[DFT-r2SCAN] Ba3AlO5 (I4/mcm): volume of the unit cell = 608.6 Å³, number of atoms in the cell = 36
[DFT-PBE] metallic silver: conventional cell volume = 71.31 Å³, number of atoms in the cell = 4, volume per atom = 17.83 Å³
[LAK] indium trichloride (C2/m): cell volume V (16 atoms) = 434.6 Å³, volume per atom = 27.16 Å³
[r2SCANh] AlTi4N3 (P63/mmc): volume of the unit cell (16 atoms) = 178.4 Å³, volume per atom = 11.15 Å³
[DFT-HSE06] V3Rh5 (Amm2): volume of the conventional unit cell = 211.0 Å³, number of formula units Z = 2
[DFT-r2SCAN] Au5ZnGa (Cmcm): conventional cell volume = 485.0 Å³, number of atoms in the cell = 28
[DFT-HSE06] TiV5C3 (R3): cell volume (hexagonal axes) = 292.9 Å³, number of atoms in the cell = 27
[rev-vdW-DF2] La2CBr2 (P-3m1): volume of the conventional unit cell (Z = 1) = 140.4 Å³
[rVV10] C36H22Br3N10 (P-1) (remark: doubtful): cell volume V (71 atoms) = 837.6 Å³
[PET-OMAD-S (machine-learned potential)] ScIn2Al2Sb5 (R3m): conventional cell volume (hexagonal axes) = 1940 Å³, number of formula units Z = 6
[TM] LaAuZn (P-6m2): unit-cell volume = 67.38 Å³, number of atoms in the cell = 3, volume per atom = 22.46 Å³
[DFT-r2SCAN] Cs5GdO4 (P-1): cell volume V = 560.0 Å³, number of atoms in the cell = 20, volume per atom = 28.00 Å³